{"compound": "ScAlN₂", "space_group": "R3̄m, rhombohedral", "system": "-1.6% strain applied along the [112̄0] axis", "method": "r²SCAN", "volume [Å3/atom]": 9.8}